First-principles data

Compound	Space group	Case	Theory	Remark	Result
Rb3MnSc2S6	No. 12	-	r²SCAN	-	a-axis hole mass mh,a 3.8 m0; b-axis hole effective mass 19 m0
Sr4As2O	I4/mmm	-	diffusion Monte Carlo on cohesion (with LDA's fixed nodes)	-	E_coh (DMC) 4.01 eV/atom
MgInGaO4	No. 160	-3% isotropic strain within the (0001) plane	r²SCAN	-	cell volume per atom 11.3 Å3/atom
PbBi6O4(PO4)4	No. 2	n-type conduction	r²SCAN+SOC	-	thermoelectric power at 900 K and a carrier density of 1e+18 cm⁻³ -717 μV K⁻¹; thermoelectric power at 900 K and a carrier density of 1e+19 cm⁻³ -519 μV K⁻¹; thermoelectric power at 900 K and a carrier density of 1e+20 cm⁻³ -321 μV K⁻¹; thermoelectric power at 900 K and a carrier density of 1e+21 cm⁻³ -125 μV K⁻¹
Bi3InTa12O36	Cm	-	r²SCANh	-	E_f -2.79 eV/atom
Sn2Te5	No. 12	-	r²SCAN+rVV10 shifted to the HSE06 gap	-	refractive index in the long-wavelength limit 4.68; high-frequency dielectric constant ε∞ 21.9; index of refraction n for 589 nm light 4.45; Δn (long-wavelength limit) 2.066; optical birefringence at 589 nm 1.286; direct absorption onset at α = 1 μm⁻¹ 0.81 eV
AlSiSe	No. 166	-	r²SCAN+rVV10	-	stiffness matrix element C11 122 GPa; stiffness matrix element C12 33.9 GPa; stiffness matrix element C13 13.1 GPa; stiffness matrix element C33 43.3 GPa; stiffness matrix element C44 11.7 GPa; stiffness matrix element C14 -1.2 GPa
monolayer ZrS3 on a Bi(0001) electrode	-	-	r²SCAN+rVV10 with HSE06 band edges	this method failed a lab check: a barrier's change between two contacts, against spectra	electron injection barrier 0.111 eV; hole injection barrier 1.91 eV